Calculations on Hg7S6Te [R-3m, no. 166] with MS-PBEl yield a density of states within about 0.4 eV of the Fermi energy of 0.389 states/eV per atom.
Calculations on MgMo2O2(PO4)2 [P1, no. 1] with r²SCAN+U yield an elastic modulus c24 of 19.2 GPa, an elastic modulus c25 of 1.7 GPa, an elastic modulus c26 of -3.4 GPa, an elastic modulus c34 of -2.2 GPa, an elastic modulus c35 of -20.5 GPa and an elastic modulus c36 of -0.1 GPa.
Calculations on La3Ir2Ge4 (lanthanum iridium germanide) [C2/m, no. 12] with r²SCAN yield a calculated band gap in the presence of spin-orbit coupling of 0.00 eV.
With r²SCAN, we obtain for SrAu6Ge4 (strontium gold germanide) [I-42m, no. 121] an interband part of Im ε(ω) at a photon energy of 3 eV of 11 and an interband part of Im ε(ω) at a photon energy of 5 eV of 4.6.
Calculations on CaGaTaO5 (calcium gallium tantalum oxide) [C2/c, no. 15] with r²SCAN (remark: has imaginary modes) yield a phonon ω_min (imaginary modes negative) of -30 cm⁻¹ and a highest phonon frequency ω_max of 912 cm⁻¹.
With HSE06, we obtain for YPt3P (yttrium platinum phosphide) [I4mm, no. 107] a calculated energy gap of 0.00 eV.
Calculations on half-Heusler ZrCoBi (for T = 600 K) with r²SCAN yield a κ_L of 8.2 W/mK, a κ_L (isotopically pure) of 8.3 W/mK, a lattice thermal conductivity of a polycrystal with 100 nm grains of 6.0 W/mK, a phonon thermal diffusivity of 4.0 mm²/s, a volumetric heat capacity at constant volume of 2.07 MJ/(m³ K) and a heat-capacity-weighted anharmonic linewidth-to-frequency ratio in percent of 1.1.
With r²SCAN+U, we obtain for Ti5O8 (titanium oxide) [P1, no. 1] a spin splitting between the valence band edges of 0.22 eV and an energy of the other spin channel's band edge above the conduction band minimum of 0.12 eV.
Calculations on NbRh2Al [P4/mmm] with PBEsol yield a lowest zone-centre optic mode frequency (negative when imaginary) of 134.7 cm⁻¹.
Calculations on Zn2GaPN4 [I-4, no. 82] with PBEsol yield a formation enthalpy of -0.54 eV/atom.
With r²SCAN, we obtain for InGeTaO6 [P42nm, no. 102] a calculated density of 7.64 g/cm3, an energy relative to the most stable decomposition products of 61 meV atom⁻¹ and a cohesive energy of 5.78 eV/atom.
Calculations on NaCd4P3 [R-3m] with r²SCAN + spin-orbit coupling (remark: The undoped crystal's own electrons and holes change the coefficient by 10 μV/K or more up to 10¹⁸ per cm³ at 600 K and up to 10¹⁹ at 900 K, and the second set's often at heavier doping and lower temperature too. Those values, of which some even have their sign reversed, hang on the gap, and on giving electrons and holes the same relaxation time. r2SCAN usually makes a gap too narrow. HSE06 gives these bands a gap of 0.65 eV) yield an undoped electrical conductivity over relaxation time along the a axis at 300 K of 0.0011 ×10¹⁸ per Ω m s, an undoped electrical conductivity over relaxation time along the a axis at 600 K of 0.12 ×10¹⁸ per Ω m s, an undoped electrical conductivity over relaxation time along the a axis at 900 K of 0.73 ×10¹⁸ per Ω m s, a relaxation-time-normalized electrical conductivity of the undoped crystal parallel to the c axis at 300 K of 0.00033 ×10¹⁸ per Ω m s, a relaxation-time-normalized electrical conductivity of the undoped crystal parallel to the c axis at 600 K of 0.031 ×10¹⁸ per Ω m s and a relaxation-time-normalized electrical conductivity of the undoped crystal parallel to the c axis at 900 K of 0.15 ×10¹⁸ per Ω m s.